Computed values

With rSCAN, we obtain for Al$_2$AsSb (P-4m2) (under biaxial strain of +2% in the (001) plane, other dimensions fixed) a strain energy E$_s$ of 8.986 meV/atom and an average of the two in-plane principal stresses (tension taken as positive) of 2.669 GPa.
Calculations on zincblende CdSe (-1.6% equibiaxial strain in (001)) with vdW-DF-cx yield a strain energy E$_s$ of 1.970 meV/atom and an average of the two in-plane principal stresses (tension taken as positive) of -0.634 GPa.
With PBE, we obtain for antifluorite Na$_2$Te (ε_[001] = -1%, uniaxial) a strain energy E$_s$ of 0.391 meV/atom and an axial stress under uniaxial loading (tensile positive) of -0.270 GPa.
With PBE+D3, we obtain for Zn$_5$C$_2$Te (P-62m) (under biaxial strain of -3% in the (0001) plane, other dimensions fixed) a strain energy E$_s$ of 17.61 meV/atom and an average of the two in-plane principal stresses (tension taken as positive) of -6.048 GPa.
Calculations on 3R-CaSi$_2$ (ε_[1-100] = +2.4%, uniaxial) with PET-OMat-S (machine-learned potential) yield a strain energy E$_s$ of 4.678 meV/atom and an axial stress under uniaxial loading (tensile positive) of 2.651 GPa.
With PET-OMAD-S (machine-learned potential), we obtain for Mg$_2$Si (Fm-3m) (+0.5% equibiaxial strain in (110)) a strain energy E$_s$ of 0.390 meV/atom and an average of the two in-plane principal stresses (tension taken as positive) of 0.589 GPa.
Calculations on NaCuO (I4/mmm) (-4.5% biaxial strain in the (100) plane) with SevenNet-l3i5 (machine-learned potential) yield a strain energy E$_s$ of 15.15 meV/atom and an average of the two in-plane principal stresses (tension taken as positive) of -3.700 GPa.
Calculations on GaAl2N3 (I4/mmm) (-0.75% biaxial strain in the (100) plane) with PBE yield a strain energy E$_s$ of 2.020 meV/atom and an average of the two in-plane principal stresses (tension taken as positive) of -4.709 GPa.